Within TM, Ag2HgPbSTe3 in Cm is found to have a unit cell volume of 488.1 Å³ and a number of formula units Z of 2.
monoclinic Mg₃Co₂Ga₇ in C2/c was studied in DFT-r2SCAN, where its unit cell volume equals 779.0 Å³ and its number of atoms in the cell equals 48.
Within MACE-MPA-0+D3(BJ) (machine-learned potential), orthorhombic CdCl₂ in Ibam is found to have a unit cell volume of 333.9 Å³ and a number of formula units Z of 4.
cubic MgHfAu₂ in Fm-3m was studied in r²SCAN+rVV10, where its unit cell volume (Z = 4) equals 290.5 Å³.
hexagonal LuCuO₂ in P6₃/mmc was studied in PET-OMat-S+D3(BJ) (machine-learned potential), where its unit cell volume (Z = 2) equals 113.8 Å³ and its volume per atom equals 14.23 Å³.
Nb2RuCu in P4/mmm was studied in rev-vdW-DF2, where its unit cell volume equals 61.71 Å³ and its number of formula units Z equals 1.
Within DFT-r2SCAN, hexagonal K₃LiIr₂O₉ in P6₃/mmc is found to have a unit cell volume of 403.8 Å³ and a number of formula units Z of 2.
Within PET-OMat-S (machine-learned potential), tetragonal V₂S₅ in I4/mmm is found to have a unit cell volume (14 atoms) of 414.9 Å³.
Within DFT-r2SCAN, cubic CuZr₄Se₈ in F-43m is found to have a unit cell volume of 1286 Å³, a number of atoms in the cell of 52 and a volume per atom of 24.74 Å³.
fluorite CeO₂ was studied in DFT-PBEsol, where its unit cell volume (12 atoms) equals 157.3 Å³ and its volume per atom equals 13.11 Å³.
rhombohedral Cd₄Hg₃SeTe₆ in R3m was studied in Stillinger-Weber (force field), where its unit cell volume (hexagonal axes, Z = 3) equals 1382 Å³ and its volume per atom equals 32.90 Å³.
rhombohedral Sr₈CaAg₆ in R-3 was studied in DFT-r2SCAN, where its unit cell volume (hexagonal axes) equals 1587 Å³ and its number of atoms in the cell equals 45.
Within SG4, tetragonal YPS in P4/nmm is found to have a unit cell volume (Z = 2) of 110.8 Å³.
Within DFT-r2SCAN, monoclinic CaTlInBr₂Cl₂ in Cm is found to have a unit cell volume of 463.4 Å³ and a number of atoms in the cell of 14.
Cu2HgSiS2Te2 in P1 was studied in DFT-r2SCAN, where its unit cell volume (8 atoms) equals 186.7 Å³.
orthorhombic Sc₂Pd₈Zn₂In₃Ga in Immm was studied in DFT-r2SCAN, where its unit cell volume equals 522.5 Å³, its number of formula units Z equals 2 and its volume per atom equals 16.33 Å³.